formula, space group, theory, result
La2Mn3RhP4 (lanthanum manganese rhodium phosphide), P-4m2, r²SCAN, cell volume V 182.7 Å³; number of atoms in the cell 10
Cd2MgAsClI2, Pm, r²SCAN, cell volume V 243.6 Å³; number of atoms in the cell 7
SrFe2O6, P-31m, r2SCAN+U, cell volume V (9 atoms) 111.7 Å³; volume per atom 12.41 Å³
SiO2, I4/mmm, r²SCAN, cell volume V (Z = 32) 2058 Å³